## Ti<sub>2</sub>Ru<sub>5</sub>B<sub>4</sub> (space group #55)
DFT-r2SCAN results
energy above the convex hull: 3 meV atom⁻¹
cohesive energy (E<sub>coh</sub>): 6.57 eV atom⁻¹
density of states at the Fermi energy: 0.31 per eV per atom
bare electronic specific heat coefficient γ: 8.0 mJ/(mol K²)
crystal density: 8.76 g/cm^3

## La3MnFeS7 (space group P63)
DFT-r2SCAN results
C<sub>v</sub>(50 K): 80 J/(mol K)
C<sub>v</sub>(100 K): 176 J/(mol K)
C<sub>v</sub>(200 K): 254 J/(mol K)
C<sub>v</sub>(298 K): 277 J/(mol K)
C<sub>v</sub>(600 K): 294 J/(mol K)
C<sub>v</sub>(1000 K): 298 J/(mol K)

## VGa (space group #63)
PBEsol+DMFT results
coefficient of the T-linear term in the electronic heat capacity: 3.346 mJ/(mol K²)

## Sc5O7 (space group C2/m)
r2SCAN, quasi-harmonic to first order, at constant pressure, with the electrons' part, if any results
constant-pressure heat capacity C<sub>p</sub> at 300 K computed with the r2SCAN functional: 238 J/(mol K)

## RbB<sub>3</sub>N<sub>2</sub>H<sub>12</sub> (space group #14)
DFT-r2SCAN results
phonon contribution to the entropy (T = 50 K): 27 J/(mol K)
phonon contribution to the entropy (T = 100 K): 67 J/(mol K)
phonon contribution to the entropy (T = 200 K): 133 J/(mol K)
phonon contribution to the entropy (T = 298 K): 189 J/(mol K)
phonon contribution to the entropy (T = 600 K): 337 J/(mol K)
phonon contribution to the entropy (T = 1000 K): 491 J/(mol K)

## MoRh<sub>2</sub>Al (space group #123)
DFT-r2SCAN results
frequency of the lowest Γ-point optical mode (negative values denote imaginary frequencies): 143.7 1/cm
average linear thermal expansion coefficient at 300 K: 7.852 ×10⁻⁶ K⁻¹
mean Gruneisen parameter ⟨γ⟩ (300 K): 2.158
heat capacity at constant pressure (300 K): 93.32 J/(mol K)
entropy at 298.15 K: 111.36 J/(mol K)

## pyrite CuS<sub>2</sub>
r2SCAN+rVV10 results
energy above the convex hull: 0.0 meV atom⁻¹
cohesive energy (E<sub>coh</sub>): 3.64 eV atom⁻¹
density of states at the Fermi energy: 0.48 per eV per atom
bare electronic specific heat coefficient γ: 3.39 mJ/(mol K²)
crystal density: 4.44 g/cm^3
expt.: density = 4.24 g/cm³ (pyrite type)

## Lu<sub>5</sub>In<sub>3</sub> (space group #193)
DFT-r2SCAN results
energy above the convex hull: 7 meV atom⁻¹
cohesive energy (E<sub>coh</sub>): 4.05 eV atom⁻¹
density of states at the Fermi energy: 1.02 per eV per atom
bare electronic specific heat coefficient γ: 19.20 mJ/(mol K²)
crystal density: 9.43 g/cm^3

## LiLaCoCu (space group #5)
PBEsol+DMFT results
coefficient of the T-linear term in the electronic heat capacity: 5.280 mJ/(mol K²)

## MgTiPt2 (space group P4/mmm)
DFT-r2SCAN results
energy above the convex hull: 0.0 meV atom⁻¹
cohesive energy (E<sub>coh</sub>): 5.41 eV atom⁻¹
density of states at the Fermi energy: 0.36 per eV per atom
bare electronic specific heat coefficient γ: 3.40 mJ/(mol K²)
crystal density: 12.41 g/cm^3
formation energy with SOC: -0.950 eV atom⁻¹

## MoPtAgAl (space group F-43m)
PBEsol+DMFT results
coefficient of the T-linear term in the electronic heat capacity: 24.468 mJ/(mol K²)

## Zn<sub>2</sub>GeSiN<sub>4</sub> (space group #4)
harmonic phonons in HSE06 (as a correction to r2SCAN's) results
phonon entropy at 298 K calculated with the HSE06 hybrid functional: 120.0 J/(mol K)
C<sub>V</sub> (298 K, harmonic, HSE06): 132.0 J/(mol K)
upper-to-lower edge frequency ratio of the lowest phonon band gap (HSE06, 1 if no gap): 1.02
highest zone-centre mode wavenumber from HSE06 neglecting LO/TO splitting: 912 1/cm
HSE06 imaginary soft-mode frequency (most negative value, 0 if none): 0 1/cm
HSE06 frequency of the softest zone-centre optic mode (negative when imaginary): 141 1/cm

## Mg3Ir3Ga2B (space group P-62m)
DFT-r2SCAN results
energy above the convex hull: 97 meV atom⁻¹
cohesive energy (E<sub>coh</sub>): 4.73 eV atom⁻¹
density of states at the Fermi energy: 0.35 per eV per atom
bare electronic specific heat coefficient γ: 7.38 mJ/(mol K²)
crystal density: 10.55 g/cm^3
formation energy with SOC: -0.450 eV atom⁻¹

## SrGeS<sub>2</sub> (space group #26)
DFT-r2SCAN results
C<sub>v</sub>(50 K): 30.4 J/(mol K)
C<sub>v</sub>(100 K): 62.8 J/(mol K)
C<sub>v</sub>(200 K): 86.8 J/(mol K)
C<sub>v</sub>(298 K): 93.6 J/(mol K)
C<sub>v</sub>(600 K): 98.0 J/(mol K)
C<sub>v</sub>(1000 K): 99.2 J/(mol K)

## Pt<sub>5</sub>Sn (space group #65)
DFT-r2SCAN results
energy above the convex hull: 27 meV atom⁻¹
cohesive energy (E<sub>coh</sub>): 5.51 eV atom⁻¹
density of states at the Fermi energy: 0.82 per eV per atom
bare electronic specific heat coefficient γ: 11.58 mJ/(mol K²)
crystal density: 18.99 g/cm^3
formation energy with SOC: -0.208 eV atom⁻¹

## CuAu<sub>2</sub>ZnAl (space group #11)
DFT-r2SCAN results
energy above the convex hull: 31 meV atom⁻¹
cohesive energy (E<sub>coh</sub>): 3.40 eV atom⁻¹
density of states at the Fermi energy: 0.19 per eV per atom
bare electronic specific heat coefficient γ: 2.25 mJ/(mol K²)
crystal density: 12.04 g/cm^3
formation energy with SOC: -0.261 eV atom⁻¹

## Co<sub>2</sub>Pt<sub>2</sub>O<sub>7</sub> (space group #227)
r2SCAN+U results
C<sub>v</sub>(50 K): 29 J/(mol K)
C<sub>v</sub>(100 K): 85 J/(mol K)
C<sub>v</sub>(200 K): 164 J/(mol K)
C<sub>v</sub>(298 K): 206 J/(mol K)
C<sub>v</sub>(600 K): 252 J/(mol K)
C<sub>v</sub>(1000 K): 266 J/(mol K)

## Ti<sub>2</sub>AgPtGa<sub>2</sub> (space group #187)
PBEsol+DMFT results
coefficient of the T-linear term in the electronic heat capacity: 15.414 mJ/(mol K²)

## Sr<sub>4</sub>Au<sub>2</sub>In<sub>5</sub> (space group #10)
DFT-r2SCAN results
energy above the convex hull: 115 meV atom⁻¹
cohesive energy (E<sub>coh</sub>): 2.94 eV atom⁻¹
density of states at the Fermi energy: 0.48 per eV per atom
bare electronic specific heat coefficient γ: 12.4 mJ/(mol K²)
crystal density: 6.72 g/cm^3
formation energy with SOC: -0.579 eV atom⁻¹

## CdSc<sub>2</sub>S<sub>4</sub> thiospinel
DFT-r2SCAN results
C<sub>v</sub>(50 K): 35.7 J/(mol K)
C<sub>v</sub>(100 K): 88.9 J/(mol K)
C<sub>v</sub>(200 K): 141.4 J/(mol K)
C<sub>v</sub>(298 K): 158.2 J/(mol K)
C<sub>v</sub>(600 K): 170.1 J/(mol K)
C<sub>v</sub>(1000 K): 172.9 J/(mol K)

## NbW (space group #65)
PBEsol+DMFT results
coefficient of the T-linear term in the electronic heat capacity: 2.790 mJ/(mol K²)

## BaCu<sub>2</sub>BS<sub>4</sub> (space group #121)
DFT-r2SCAN results
energy above the convex hull: 85 meV atom⁻¹
cohesive energy (E<sub>coh</sub>): 4.35 eV atom⁻¹
density of states at the Fermi energy: 0.44 per eV per atom
bare electronic specific heat coefficient γ: 8.32 mJ/(mol K²)
crystal density: 4.47 g/cm^3

## La<sub>2</sub>Pd<sub>4</sub>Sn<sub>3</sub>Bi (space group #115)
DFT-r2SCAN results
energy above the convex hull: 55 meV atom⁻¹
cohesive energy (E<sub>coh</sub>): 4.44 eV atom⁻¹
density of states at the Fermi energy: 0.59 per eV per atom
bare electronic specific heat coefficient γ: 14.0 mJ/(mol K²)
crystal density: 9.01 g/cm^3
formation energy with SOC: -0.793 eV atom⁻¹

## Ti<sub>6</sub>C<sub>5</sub>O(010) surface (space group #12), 4.5 Å film
PBEsol+DMFT results
coefficient of the T-linear term in the electronic heat capacity: 19.34 mJ/(mol K²)